## TaN(10-11) [P-62m] on a CsPbF₃(100) substrate
r2SCAN+rVV10 results
remark: this method failed a lab check: work of separation
separation work: 1.25 J/m^2

## MgGaF₅ in C222₁, No. 20, lithium on the magnesium site
r2SCAN with HSE06 band edges results
remark: further charges may be stable
acceptor ionization energy (0/-1): 3.14 eV
acceptor level (0/-1) below Ec: 5.20 eV

## Sr₂Au₃In₄Sn in P-4m2, No. 115
r2SCAN results
strontium 4d density of states at the Fermi energy per eV per strontium atom: 0.41
gold 5d density of states at the Fermi energy per eV per gold atom: 0.082
indium 5s density of states at the Fermi energy per eV per indium atom: 0.053
indium 5p density of states at the Fermi energy per eV per indium atom: 0.46
tin 5s density of states at the Fermi energy per eV per tin atom: 0.069
tin 5p density of states at the Fermi energy per eV per tin atom: 0.30

## indium gallium zinc oxide in R3m, No. 160, silicon on the indium site, in the growth that favours it most
r2SCAN with HSE06 band edges results
remark: further charges may be stable
formation energy (EF = Eg/2): 0.55 eV

## La₈Bi₄AsTe₃ in R-3m, No. 166
r2SCAN+rVV10 results
unscreened plasma frequency: 3.36 eV
root-mean-square Fermi velocity: 6.07 ×10⁵ m/s
interconnect figure of merit ρλ: 27.0 ×10⁻¹⁶ Ω m²
lowest plasma frequency ωp: 3.33 eV
ħω_p (max): 3.44 eV
electrical resistivity times electron mean free path (ρ·λ) for transport along the best axis: 26.2 ×10⁻¹⁶ Ω m²

## C₁₀H₁₅ClN₄O₂S in P-1, No. 2
r2SCAN+rVV10 results
CBM effective mass: 7.70 m_e

## Nb₂CrFe in P4/mmm, No. 123
r2SCAN results
(ρλ)_max (worst transport axis): 9.32 ×10⁻¹⁶ Ω m²
degree of transport spin polarisation: -4 %

## LiTiCoH₆ in F-43m, No. 216
r2SCAN results
Ti 3d orbital occupancy per atom: 2.8
DOS-weighted average of E − E_VBM over occupied Ti 3d states: -2.53 eV
Co 3d orbital occupancy per atom: 8.0
DOS-weighted average of E − E_VBM over occupied Co 3d states: -3.31 eV
H 1s orbital occupancy per atom: 1.3
DOS-weighted average of E − E_VBM over occupied H 1s states: -5.84 eV

## Zr4Fe2In5 in P2/m
r2SCAN results
volume scaling exponent of the magnetic moment: 1.88
B: 93.4 GPa

## strontium orthotellurate in P2₁/c, No. 14
r2SCAN results
dNN(Te–O): 1.93 Å
dNN(Sr–O): 2.41 Å

## Ba₂GaAl₄Si₃ in P-4m2, No. 115
r2SCAN+SOC results
remark: doubtful
density of electronic states g(E) within roughly 0.4 eV on either side of the Fermi level: 0.304 states/eV per atom

## Bi4GeSe7 in P-3m1, holes
HSE06+SOC results
thermoelectric power at 900 K and a carrier density of 1e+20 cm⁻³: 253 μV K⁻¹
thermoelectric power at 900 K and a carrier density of 1e+21 cm⁻³: 114 μV K⁻¹